Calculated properties

## ReFe (P4/nmm)
DFT-r2SCAN results
magnetisation μ0M in r2SCAN: 1.21 T
self-consistent anisotropy field in r2SCAN: 13.7 T
self-consistent bound on the energy product in r2SCAN: 291 kJ/m³
self-consistent magnetic hardness κ in r2SCAN: 2.38